Calculated properties

1. Y₆Rh₂In [Immm, no. 71]: r²SCAN volume 26 Å³/atom
2. Ni(VO)₂(PO₄)₂·4H₂O [I4/m, no. 87]: r2SCAN+U mean spins with what they induce (Ni) 2 μB, mean spins with what they induce (V) 1 μB
3. Au₂Bi₃ [C2/c, no. 15]: r2SCAN+rVV10 mean Bader basin volume (Au) 25.0 Å³, mean Bader basin volume (Bi) 29.2 Å³
4. Ag₇CuF₁₂ [R3̄, no. 148]: r²SCAN density 6.09 g/cm³
5. CaZr(PO₄)₂ [I4̄m2, no. 119]: HSE computed least direct gap 5.96 eV
6. Ta₄Al₅ [I4/mmm, no. 139]: r²SCAN mean Bader basin volume (Ta) 20.1 Å³, mean Bader basin volume (Al) 13.3 Å³
7. hexagonal tungsten bronze-type aluminium trifluoride, interstitial aluminum: r2SCAN with HSE06 band edges transition level above valence band (+3/+1) 4.49 eV, transition level below conduction band (+3/+1) 5.77 eV, transition level above valence band (+1/0) 8.49 eV, transition level below conduction band (+1/0) 1.77 eV
8. NdMn₆Ge₆ [P6/mmm, no. 191]: r²SCAN plasma frequency 1.96 eV, rms Fermi velocity 2.71 ×10⁵ m/s, resistivity times mean free path 37.4 ×10⁻¹⁶ Ω m², lowest plasma frequency 1.23 eV, highest plasma frequency 2.24 eV, resistivity times mean free path along best axis 29.7 ×10⁻¹⁶ Ω m²
9. Tl2ScPuS4 [P2/m]: r2SCAN+rVV10 electron density of states mass 12 m_e, effective density of conduction states at 300 K 1e+21 per cm³, distance to the next conduction band of its spin 0.00 eV, hole mass 21 m_e, hole density of states mass 8.8 m_e, effective density of valence states at 300 K 6.6e+20 per cm³
10. Ba2ZnTeO6 [Fm-3m]: r2SCAN+rVV10 shear modulus 65 GPa, Young's modulus 169 GPa
11. SnF2Cl2 [P2/c], at 4.5 GPa: r2SCAN+D3(BJ) lowest optical phonon at the zone centre (negative if imaginary) 75.65 cm⁻¹
12. lead selenide (100) on bismuth diselenide (101̄): r2SCAN+rVV10 work of separation 0.602 J/m², shortest distance across 2.96 Å, interface dipole -0.405 eV
13. Ni₅Ir₄ [I4/mmm, no. 139]: r²SCAN magnetisation 0.43 T, spin polarisation at Fermi level -10 %
14. C10H11Cl2NO2 [Pc]: r2SCAN+rVV10 shear modulus 5.0 GPa, Young's modulus 13.2 GPa, Poisson ratio 0.32, density 1.59 g/cm³, hydrostatic bulk modulus 11.5 GPa, universal anisotropy index 1.9
15. a-Sn-Al-O (cation ratio Sn:Al = 73:27): r2SCAN+rVV10 (remark: a learned potential made the glass) harmonic heat capacity (500 K) 0.506 J/(g K), harmonic heat capacity (600 K) 0.526 J/(g K)
16. Ba2PtNi3 [R-3m], -2% uniaxial strain along [0001]: BEEF-vdW density of states within about 0.2 eV of the Fermi level 0.427 states/eV per atom
17. Zn₆Se₅Te [P31m, no. 157]: GGA-PBEsol elastic Debye temperature 260.3 K
18. Ni₉Zn₂Al₇ [P3̄1m, no. 162]: r²SCAN computed band gap 0.0 eV
19. MgZr₄Te₈ [C2/m, no. 12]: r2SCAN+rVV10 (remark: metallic, and in good metals electrons carry most of the heat) bulk over shear modulus 1.48, longitudinal sound speed 3.52 km/s, transverse sound speed 2.10 km/s, mean sound speed 2.32 km/s, Debye temperature 224 K, minimum lattice thermal conductivity 0.45 W/(m K)
20. Sr₂Ag₃InBi₄ [P4̄m2, no. 115]: r2SCAN+rVV10 (remark: elastically unstable) elastic constant (C11) 53.1 GPa, elastic constant (C12) 54.4 GPa, elastic constant (C13) 38.4 GPa, elastic constant (C33) 67.8 GPa, elastic constant (C44) 9.3 GPa, elastic constant (C66) 8.1 GPa
21. CuPt-ordered GaAs₀.₅P₀.₅, electron trapped by its own lattice distortion: r²SCAN (remark: no self-trapped carrier was found) trapping energy 0.00 eV
22. CrNb₃(PO₄)₆ [R3, no. 146]: r2SCAN+U other spins edge below the valence band top 0.80 eV, other spins edge above the conduction band bottom 0.01 eV
23. germanium monohydride/MgAl₂Se₄ heterobilayer: r2SCAN+rVV10 binding energy 7.92 meV/Å², spacing 2.78 Å, interface dipole 0.0308 eV
24. CsCuO (110)/potassium telluride (111) heterojunction: r2SCAN+rVV10 with HSE06 band edges valence offset (film less substrate) 0.27 eV, conduction offset (film less substrate) -0.33 eV
25. La₃CrWO₆S₃ [P6₃/m, no. 176], neutral lanthanum-site vacancy, La-rich growth conditions: r²SCAN formation energy 11.1 eV
26. a-Si-Al-P-O (cation ratio Si:Al:P = 64:25:11): r2SCAN+rVV10 (remark: a learned potential made the glass) density 2.31 g/cm³
27. MgAl2Te3Se [P1], at 300 K: r2SCAN+rVV10 lattice thermal conductivity (a) 5.2 W/(m K), lattice thermal conductivity (b) 5.2 W/(m K), lattice thermal conductivity (c) 6.5 W/(m K)
28. SrCuScS3 [Cmcm], Cu vacancy, in the growth that favours it most: r2SCAN with HSE06 band edges formation energy with Fermi level in mid gap -0.09 eV
29. ZnAu₂(CN)₈·8H₂O [P1̄, no. 2]: r2SCAN+rVV10 elastic constant (C44) 11.9 GPa, elastic constant (C55) 8.5 GPa, elastic constant (C66) 5.9 GPa, elastic constant (C14) 1.4 GPa, elastic constant (C15) 3.2 GPa, elastic constant (C16) -0.1 GPa
30. SrCoO3 [C2/c]: r2SCAN+U (remark: elastically unstable) density 5.34 g/cm³ [experimental value: SrCoO3 (perovskite, Pm-3m): density = 5.605 g/cm³ (from unit-cell volume)]
31. V₃Cr₃GeSi [Ia3̄, no. 206]: GGA-PBEsol formation energy -0.4 eV/atom
32. AgSc(CO₃)₂ [C2/c, no. 15]: r²SCAN energy above hull 34 meV/atom, cohesive energy 5.78 eV/atom, density 4.10 g/cm³